Simulation summary

Task: estimate the r2SCAN+rVV10 result for triclinic C11H10CdN2O5 (space group #2).
Answer: C24 0.6 GPa, C25 0.8 GPa, C26 4.9 GPa, C34 9.4 GPa, C35 5.1 GPa and C36 4.8 GPa

Task: estimate the DFT-r2SCAN result for monoclinic C3 K1 Mn1 N3 (space group #14).
Answer: C44 9.7 GPa, C55 6.6 GPa, C66 22.0 GPa, C15 0.5 GPa, C25 1.8 GPa and C35 -3.4 GPa

Q: What does DFT-r2SCAN give for triclinic Mn1 P4 Si4 (space group #1)?
A: The C24 is 28.4 GPa, the C25 is -20.3 GPa, the C26 is -11.4 GPa, the C34 is -14.1 GPa, the C35 is 13.5 GPa and the C36 is 2.7 GPa.

Q: What does DFT-r2SCAN give for cubic Rh4 Sc1 Y1 (space group #216)?
A: The C11 is 245 GPa, the C12 is 143 GPa and the C44 is 87.0 GPa.

Task: estimate the DFT-r2SCAN result for La2Ga3Al3 (space group P-6m2).
Answer: C11 106 GPa, C12 47.4 GPa, C13 37.9 GPa, C33 159 GPa and C44 63.4 GPa

Q: What does r2SCAN+rVV10 give for monoclinic As1 Ba8 N4 (space group #12)?
A: The C11 is 43.5 GPa, the C12 is 26.9 GPa, the C13 is 13.3 GPa, the C22 is 48.4 GPa, the C23 is 10.6 GPa and the C33 is 47.0 GPa.

Q: What does r2SCAN+U give for monoclinic Cs1 Mo2 O13 P3 (space group #13)?
A: The C44 is 53.9 GPa, the C55 is 19.9 GPa, the C66 is 6.0 GPa, the C15 is -9.2 GPa, the C25 is -9.1 GPa and the C35 is -18.6 GPa.

Q: What does DFT-r2SCAN give for InNbS2 (space group P-6m2)?
A: The C11 is 139 GPa, the C12 is 47.1 GPa, the C13 is 5.4 GPa, the C33 is 123 GPa and the C44 is 16.1 GPa.

Q: What does r2SCAN+rVV10 give for monoclinic La4 P1 Se2 Te1 (space group #10)?
A: The C46 is 25.8 GPa.

Q: What does r2SCAN+rVV10 give for trigonal C1 Nb2 S1 Te1 (space group #156)?
A: The C11 is 247 GPa, the C12 is 50.4 GPa, the C13 is 22.5 GPa, the C33 is 79.8 GPa, the C44 is 23.5 GPa and the C14 is 0.5 GPa.

Task: estimate the DFT-r2SCAN result for HfZr2Ir2CuAl3 (space group Amm2).
Answer: C44 84.9 GPa, C55 107 GPa and C66 111 GPa

Task: estimate the DFT-r2SCAN result for monoclinic B4 Ni5 Pr2 (space group #12).
Answer: C11 294 GPa, C12 115 GPa, C13 93.1 GPa, C22 237 GPa, C23 96.6 GPa and C33 256 GPa

Q: What does DFT-r2SCAN give for HfCoB4 (space group Cmmm)?
A: The C11 is 601 GPa, the C12 is 135 GPa, the C13 is 98.0 GPa, the C22 is 589 GPa, the C23 is 137 GPa and the C33 is 406 GPa.

Task: estimate the DFT-r2SCAN result for W3CrB3 (space group Cmcm).
Answer: C11 586 GPa, C12 242 GPa, C13 222 GPa, C22 523 GPa, C23 282 GPa and C33 542 GPa

Q: What does DFT-r2SCAN give for tetragonal Cr1 Ga2 Mo5 (space group #115)?
A: The C11 is 419 GPa, the C12 is 121 GPa, the C13 is 114 GPa, the C33 is 415 GPa, the C44 is 105 GPa and the C66 is 104 GPa.

Q: What does DFT-r2SCAN give for NaGdW2O8 (space group I-4)?
A: The C11 is 150 GPa, the C12 is 66.2 GPa, the C13 is 46.5 GPa, the C33 is 131 GPa, the C44 is 28.8 GPa and the C66 is 41.6 GPa.